First-principles data

At the DFT-r2SCAN level, Chevrel-phase PuMo₆Se₈ in R-3 shows a magnetization M of 0.0 μ_B/atom.
At the DFT-r2SCAN level, YRhF₆ in R-3 shows a mean atomic volume of 15 Å^3/atom.